Calculated properties

At the TASK level, Rh7Sn3 [C2/m, no. 12] shows a density of states N(E) averaged over approximately E_F ± 0.2 eV of 0.589 states/eV per atom. According to HSE06+D3(BJ), sudovikovite (platinum diselenide) (under uniaxial strain of +1.5% in the [11-20] direction) (remark: doubtful: it relaxed to a cell whose proportions differ from the given one's by over 8%) has a density of states N(E) averaged over approximately E_F ± 0.2 eV of 0.179 states/eV per atom, a mean Fermi speed of 3.972 10⁵ m/s, a total energy per atom referenced to zero strain of 2.106 meV/atom and a tension-positive uniaxial stress of 2.352 GPa. At the LDA (VWN) level, FeSb2 [I4/mcm] shows a density of states N(E) averaged over approximately E_F ± 0.2 eV of 0.971 states/eV per atom, a spin polarization near the Fermi level of -46.06 % and a largest on-site spin moment of 2.258 μB. At the BEEF-vdW level, TaRh2Al [Fm-3m, no. 225] shows a density of states N(E) averaged over approximately E_F ± 0.2 eV of 1.089 states/eV per atom and a mean Fermi speed of 2.436 10⁵ m/s. According to MS0, Sc4IrAg3 [P4/mmm, no. 123] has a density of states N(E) averaged over approximately E_F ± 0.2 eV of 0.662 states/eV per atom. At the DFT-HSE06 level, GdCu2Al3 [P6/mmm, no. 191] shows a density of states N(E) averaged over approximately E_F ± 0.2 eV of 0.187 states/eV per atom, a spin polarization near the Fermi level of 10.72 % and a largest on-site spin moment of 7.156 μB. According to DFT-HSE06, IrAg2CuAl4 [P3m1, no. 156] has a density of states N(E) averaged over approximately E_F ± 0.2 eV of 0.190 states/eV per atom. According to WC, ScTaAg8 [P4/m, no. 83] has a density of states N(E) averaged over approximately E_F ± 0.2 eV of 0.344 states/eV per atom. At the DFT-PBEsol level, Fe3Pd3Ni2 [Pmmm] shows a density of states N(E) averaged over approximately E_F ± 0.2 eV of 0.724 states/eV per atom, a spin polarization near the Fermi level of -60.59 %, a largest on-site spin moment of 3.087 μB, a magnetocrystalline anisotropy energy (positive for an easy axis) of 0.028 meV/atom, a magnetocrystalline anisotropy constant K (K > 0 for an easy axis) of 0.366 MJ/m³ and an orbital moment m_orb of the most strongly magnetic element of 0.067 μB. According to DFT-PBEsol, Cs2NaCdF6 [Fm-3m, no. 225] ((001) in-plane biaxial strain of +3.6%) has a density of states N(E) averaged over approximately E_F ± 0.2 eV of 0.872 states/eV per atom, a total energy per atom referenced to zero strain of 8.461 meV/atom and an average in-plane stress (tensile positive) of 1.976 GPa. At the SOGGA level, Au4CuIn [C2/m, no. 12] shows a density of states N(E) averaged over approximately E_F ± 0.2 eV of 0.308 states/eV per atom. At the DFT (LDA) level, CrB-type niobium monoboride shows a density of states N(E) averaged over approximately E_F ± 0.2 eV of 0.237 states/eV per atom and a mean Fermi speed of 6.030 10⁵ m/s. At the DFT-PBEsol level, the (010) face of CoNiB [Fdd2, no. 43] (9.2 Å thick film) shows a density of states N(E) averaged over approximately E_F ± 0.2 eV of 1.007 states/eV per atom. At the DFT (LDA) level, LuAg2 [P6/mmm, no. 191] shows a density of states N(E) averaged over approximately E_F ± 0.2 eV of 0.629 states/eV per atom and a mean Fermi speed of 5.739 10⁵ m/s. According to HSEsol, Ti4CO [P2/m] has a density of states N(E) averaged over approximately E_F ± 0.2 eV of 0.507 states/eV per atom. According to PBEsol+SOC, MgCo4In3 [P4/mmm, no. 123] has a density of states N(E) averaged over approximately E_F ± 0.2 eV of 0.483 states/eV per atom. At the DFT-PBEsol level, ordered CoGa0.75Al0.25 [R-3m, no. 166] shows a density of states N(E) averaged over approximately E_F ± 0.2 eV of 0.646 states/eV per atom, an arithmetic mean of the Voigt and Reuss shear moduli of 87.50 GPa, a Young's modulus (Voigt–Reuss–Hill average) of 229.1 GPa, a second-order elastic constant C11 of 347.8 GPa, a second-order elastic constant C12 of 140.6 GPa and a second-order elastic constant C13 of 111.4 GPa. According to rVV10+SOC, Cd2Au3Si [R-3m] has a density of states N(E) averaged over approximately E_F ± 0.2 eV of 0.372 states/eV per atom. At the HSE12s+SOC level, Zr2SSeTe2 [P3m1, no. 156] (under uniaxial strain of +1.6% in the [11-20] direction) shows a density of states N(E) averaged over approximately E_F ± 0.2 eV of 0.185 states/eV per atom. At the BEEF-vdW level, Cd2SnSiAs4 [I-42m, no. 121] (uniaxially strained by +3.6% along [100], zero transverse strain) shows a density of states N(E) averaged over approximately E_F ± 0.2 eV of 0.176 states/eV per atom, a total energy per atom referenced to zero strain of 6.666 meV/atom and a tension-positive uniaxial stress of 2.245 GPa. At the DFT-r2SCAN level, ZnSnSb2 [R3m] shows a density of states N(E) averaged over approximately E_F ± 0.2 eV of 0.091 states/eV per atom. At the TASK level, a sheet of ThBrCl [P21/m] (2 layers) shows a density of states N(E) averaged over approximately E_F ± 0.2 eV of 0.418 states/eV per atom. At the DFT-HSE06 level, disilicon carbide [I41/amd, no. 141] shows a density of states N(E) averaged over approximately E_F ± 0.2 eV of 0.086 states/eV per atom. At the r²SCAN+D3(BJ)-ATM level, Ba4PtAg2 [C2/m, no. 12] shows a density of states N(E) averaged over approximately E_F ± 0.2 eV of 0.562 states/eV per atom.